Q: What does r2SCAN+SOC give for Cu2InAlSe2S2 [C2] (remark: The undoped crystal's own electrons and holes change the coefficient by 10 μV/K or more up to 10¹⁸ per cm³ at 900 K, and the second set's often at heavier doping and lower temperature too. Those values hang on the gap, and on giving electrons and holes the same relaxation time. r2SCAN usually makes a gap too narrow. HSE06 gives these bands a gap of 1.71 eV)?
A: The 600 K thermoelectric power (TEP) without doping is -580 μV/K and the 900 K thermoelectric power (TEP) without doping is -387 μV/K.

Q: What does r2SCAN give for BiCo2O6 [P-31m]?
A: The photon-energy span of the hyperbolic band is 0.00 eV, the CIE 1976 a,b chroma is 4, the CIE 1976 lightness (L*) is 56, the CIELAB a* is -4, the CIELAB b* is -2 and the plasma energy (minimum over polarisation directions) is 1.71 eV.

Q: What does HSE06 give for a V_Se center in ordered ZnSe0.875S0.125 [F-43m] (site 4a at 0 0 0) (remark: further charges may be stable)?
A: The (0/2+) transition level above the valence band is 1.44 eV and the (0/2+) transition level below the conduction band is 1.02 eV.

Task: estimate the EV93 result for BaSe2S [Cc].
Answer: average electron effective mass 1.23 m_0